With GFN1-xTB (tight binding), we obtain for NbPtS3Se [Pm] (remark: doubtful: it relaxed to a cell whose proportions differ from the given one's by over 8%) a unit-cell volume (6 atoms) of 102.6 Å³ and a volume per atom of 17.10 Å³.
Calculations on BaCuB2O5 [C2] with PBE0 yield a unit-cell volume of 239.4 Å³, a number of formula units Z of 2 and a volume per atom of 13.30 Å³.
With SevenNet-l3i5 (machine-learned potential), we obtain for hexagonal zinc metatitanate a unit cell volume (hexagonal axes, 30 atoms) of 320.7 Å³ and a volume per atom of 10.69 Å³.
Calculations on TiNi7BeGa3 [P2/m] with r²SCAN yield a unit cell volume (12 atoms) of 136.4 Å³.
Calculations on Pt8In2P [P4/mmm] with r²SCAN yield a conventional cell volume of 175.0 Å³ and a number of atoms in the cell of 11.
Calculations on GaBiO4 [Cmmm] with r²SCAN yield a unit cell volume (Z = 2) of 141.9 Å³.
Calculations on Mn5Pd [P-3m1] with GGA-PBEsol yield a unit cell volume of 133.0 Å³ and a number of formula units Z of 2.
With SevenNet-0 (machine-learned potential), we obtain for SbGaCl6 [R-3] a unit cell volume (hexagonal axes) of 641.4 Å³ and a number of atoms in the cell of 24.
With PET-OMat-S (machine-learned potential), we obtain for LiMg2ScTe4 [Fmm2] a volume of the conventional unit cell (32 atoms) of 1098 Å³ and a volume per atom of 34.30 Å³.
Calculations on Fe3VO6 [R3] with r²SCAN yield a conventional cell volume (hexagonal axes, Z = 3) of 299.1 Å³ and a volume per atom of 9.970 Å³.
Calculations on WSn2S2Se4 [P3m1] with rev-vdW-DF2 yield a cell volume of 209.0 Å³ and a number of atoms in the cell of 9.
Calculations on LiTaO2 [P6_3/mmc] with r²SCAN yield a cell volume V (8 atoms) of 75.76 Å³ and a volume per atom of 9.470 Å³.
Calculations on AlGaP2Te4Se4 [P1] with HSE yield a unit cell volume of 370.0 Å³, a number of formula units Z of 1 and a volume per atom of 30.83 Å³.
Calculations on Ca3Si2O7 [P21/c] with r2SCAN+rVV10 yield a unit cell volume of 635.0 Å³, a number of atoms in the cell of 48 and a volume per atom of 13.23 Å³.
With PET-OMat-S (machine-learned potential), we obtain for Hg3Mg2Zn2Se7 [P1] a unit-cell volume of 384.4 Å³ and a number of atoms in the cell of 14.
With r²SCAN, we obtain for Sr2BiAlO6 [I4/m] a unit-cell volume of 250.4 Å³ and a number of formula units Z of 2.